Q: What does DFT (PBEsol) give for Mg4Pt3Zn in P4/mmm?
A: The unit cell volume is 125.1 Å³ and the number of atoms in the cell is 8.

Q: What does r2SCAN meta-GGA give for rhombohedral TaZr3N4 in No. 166?
A: The unit cell volume (hexagonal axes) is 279.6 Å³ and the number of atoms in the cell is 24.